First-principles data

La₃PdO₆ (space group R3̄) / DFT-r2SCAN / vibrational entropy S_vib at T = 50 K 17 J/(mol K) / vibrational entropy S_vib at T = 100 K 64 J/(mol K) / vibrational entropy S_vib at T = 200 K 162 J/(mol K) / vibrational entropy S_vib at T = 298 K 241 J/(mol K) / vibrational entropy S_vib at T = 600 K 400 J/(mol K) / vibrational entropy S_vib at T = 1000 K 524 J/(mol K)
CaPtGaSn (space group Cmc2₁) / DFT-r2SCAN / hull distance 0.0 meV/atom / cohesive energy per atom 4.30 eV per atom / density of states at the Fermi level 0.27 per eV per atom / Sommerfeld parameter γ from the bare DOS at E_F 2.52 mJ/(mol K²) / mass per unit volume 8.46 g/cm^3 / formation energy with SOC -0.817 eV per atom
Mg2CrPd9 (space group P4/mmm) / DFT-r2SCAN / hull distance 3 meV/atom / cohesive energy per atom 4.02 eV per atom / density of states at the Fermi level 0.98 per eV per atom / Sommerfeld parameter γ from the bare DOS at E_F 27.7 mJ/(mol K²) / mass per unit volume 9.74 g/cm^3
CrB-type scandium monosilicide (ScSi) (space group Cmcm) / r2SCAN, harmonic, at constant volume / r²SCAN-calculated harmonic lattice heat capacity C_v at 298 K 43.6 J/(mol K)
Cs₃Sr₂UTe₆ (space group C2/m) / r2SCAN+rVV10 / heat capacity at constant volume (50 K) 190 J/(mol K) / heat capacity at constant volume (100 K) 263 J/(mol K) / heat capacity at constant volume (200 K) 289 J/(mol K) / heat capacity at constant volume (298 K) 295 J/(mol K) / heat capacity at constant volume (600 K) 298 J/(mol K) / heat capacity at constant volume (1000 K) 299 J/(mol K)
potassium metaarsenite (KAsO2) (space group Pbcm) / DFT-r2SCAN / heat capacity at constant volume (50 K) 24.0 J/(mol K) / heat capacity at constant volume (100 K) 48.4 J/(mol K) / heat capacity at constant volume (200 K) 70.8 J/(mol K) / heat capacity at constant volume (298 K) 81.6 J/(mol K) / heat capacity at constant volume (600 K) 94.0 J/(mol K) / heat capacity at constant volume (1000 K) 97.6 J/(mol K)
KIn₃Cr₂O₈(OH)₆ (space group R3̄m) / DFT-r2SCAN / heat capacity at constant volume (50 K) 91 J/(mol K) / heat capacity at constant volume (100 K) 195 J/(mol K) / heat capacity at constant volume (200 K) 335 J/(mol K) / heat capacity at constant volume (298 K) 421 J/(mol K) / heat capacity at constant volume (600 K) 533 J/(mol K) / heat capacity at constant volume (1000 K) 580 J/(mol K)
SrCaCo₈Sn₄ (space group I422) / PBEsol+DMFT / electronic specific heat coefficient C_el/T 152.9 mJ/(mol K²)
RuCo₄Cu₃ (space group Pmmm) / PBEsol+DMFT / electronic specific heat coefficient C_el/T 80.72 mJ/(mol K²)
La8Co3Ir2 (space group C2/m) / DFT-r2SCAN / hull distance 131 meV/atom / cohesive energy per atom 4.83 eV per atom / density of states at the Fermi level 0.66 per eV per atom / Sommerfeld parameter γ from the bare DOS at E_F 20.3 mJ/(mol K²) / mass per unit volume 7.29 g/cm^3 / formation energy with SOC -0.215 eV per atom
Cu8Al, (100) film, about 8 Å thick ({110} on the underlying cubic axes), with Ni for the outermost Cu / PBEsol+DMFT / electronic specific heat coefficient C_el/T 15.831 mJ/(mol K²)
NbW₄ (space group C2/m) / DFT-r2SCAN / hull distance 9 meV/atom / cohesive energy per atom 7.71 eV per atom / density of states at the Fermi level 0.37 per eV per atom / Sommerfeld parameter γ from the bare DOS at E_F 4.30 mJ/(mol K²) / mass per unit volume 16.94 g/cm^3 / formation energy with SOC -0.039 eV per atom